{"formula": "Li2NiNpO6", "sg": "P1", "xc": "r2SCAN+U", "oxygen 2p occupation number per atom": 4.7, "occupied O 2p band centre relative to the VBM [eV]": -2.62}
{"formula": "RhTi3", "sg": "No. 71", "xc": "r2SCAN", "titanium 3d occupation number per atom": 2.9, "occupied Ti 3d band center relative to the Fermi level [eV]": -1.56, "rhodium 4d occupation number per atom": 8.3, "occupied Rh 4d band center relative to the Fermi level [eV]": -3.45}
{"formula": "W2MoMnB4", "sg": "Pmm2", "xc": "r2SCAN", "tungsten 5d occupation number per atom": 4.9, "occupied W 5d band center relative to the Fermi level [eV]": -4.11, "molybdenum 4d occupation number per atom": 5.2, "occupied Mo 4d band center relative to the Fermi level [eV]": -4.00, "manganese 3d occupation number per atom": 5.7, "occupied Mn 3d band center relative to the Fermi level [eV]": -2.98}
{"formula": "Cu2La3Sn4", "sg": "No. 12", "xc": "r2SCAN", "tin 5s occupation number per atom": 1.3, "occupied Sn 5s band center relative to the Fermi level [eV]": -7.68, "tin 5p occupation number per atom": 3.0, "occupied Sn 5p band center relative to the Fermi level [eV]": -2.40}
{"formula": "Zn2SnSiAs4", "sg": "I-4", "xc": "r2SCAN", "arsenic 4s occupation number per atom": 1.7, "occupied As 4s band centre relative to the VBM [eV]": -10.94, "arsenic 4p occupation number per atom": 4.0, "occupied As 4p band centre relative to the VBM [eV]": -2.93}
{"formula": "C6H6CuN5", "sg": "No. 59", "xc": "r2SCAN+rVV10", "copper 3d occupation number per atom": 9.6, "occupied Cu 3d band centre relative to the VBM [eV]": -0.73, "carbon 2p occupation number per atom": 2.4, "occupied C 2p band centre relative to the VBM [eV]": -6.18, "nitrogen 2p occupation number per atom": 3.6, "occupied N 2p band centre relative to the VBM [eV]": -4.98}
{"formula": "C16H15AgN4O3S", "sg": "No. 2", "xc": "r2SCAN+rVV10", "silver 4d occupation number per atom": 9.8, "occupied Ag 4d band centre relative to the VBM [eV]": -1.67, "carbon 2p occupation number per atom": 2.9, "occupied C 2p band centre relative to the VBM [eV]": -5.32, "oxygen 2p occupation number per atom": 4.9, "occupied O 2p band centre relative to the VBM [eV]": -3.30}
{"formula": "AsFO4Sn", "sg": "No. 62", "xc": "r2SCAN", "arsenic 4p occupation number per atom": 1.2, "occupied As 4p band centre relative to the VBM [eV]": -4.47, "oxygen 2p occupation number per atom": 5.0, "occupied O 2p band centre relative to the VBM [eV]": -2.05, "fluorine 2p occupation number per atom": 5.6, "occupied F 2p band centre relative to the VBM [eV]": -3.80}
{"formula": "Br8Fe2Na", "sg": "No. 2", "xc": "r2SCAN+U+rVV10", "iron 3d occupation number per atom": 5.9, "occupied Fe 3d band centre relative to the VBM [eV]": -5.38, "bromine 4p occupation number per atom": 5.4, "occupied Br 4p band centre relative to the VBM [eV]": -1.48}
{"formula": "Rb3Y3ThTe8", "sg": "R-3m", "xc": "r2SCAN+rVV10", "rubidium 4p occupation number per atom": 6.0, "occupied Rb 4p band centre relative to the VBM [eV]": -11.06, "yttrium 4d occupation number per atom": 1.8, "thorium 6d occupation number per atom": 2.4, "thorium 5f occupation number per atom": 0.6, "occupied Th 5f band centre relative to the VBM [eV]": -0.89}
{"formula": "Pt4Zn7Ga", "sg": "P-1", "xc": "r2SCAN", "platinum 5d occupation number per atom": 9.3, "occupied Pt 5d band center relative to the Fermi level [eV]": -3.52, "zinc 3d occupation number per atom": 10, "occupied Zn 3d band center relative to the Fermi level [eV]": -7.53, "gallium 4s occupation number per atom": 1.5, "occupied Ga 4s band center relative to the Fermi level [eV]": -7.17}
{"formula": "MgPd2Sc", "sg": "No. 123", "xc": "r2SCAN", "scandium 3d occupation number per atom": 1.8, "occupied Sc 3d band center relative to the Fermi level [eV]": -2.57, "palladium 4d occupation number per atom": 9.4, "occupied Pd 4d band center relative to the Fermi level [eV]": -3.51}